- Ca3Al2Si3O12 (No. 230): PBEsol, at the ground state's structure predicted Ce³⁺ 5d level position below the host CBM 1.33 eV
- sodium gadolinium sulfide (No. 166): PBEsol, at the ground state's structure predicted Ce³⁺ 5d level position below the host CBM 0.17 eV
- Sr2Si5N8 (Cc): r2SCAN+U, at the ground state's structure predicted Ce³⁺ 5d level position below the host CBM 0.96 eV
- CaAl2SiO6 (No. 14): r2SCAN+U, at the ground state's structure predicted Ce³⁺ 5d level position below the host CBM 1.09 eV
- strontium thioaluminate (No. 97): r2SCAN+U, at the ground state's structure predicted Ce³⁺ 5d level position below the host CBM 1.87 eV
- cubic gadolinia, site: Gd1: PBEsol, at the ground state's structure predicted Ce³⁺ 5d level position below the host CBM 0.38 eV
- NaLi3CaGd4Mg3Si4O16F8 (No. 5): r2SCAN+U, at the ground state's structure predicted Ce³⁺ 5d level position below the host CBM 0.72 eV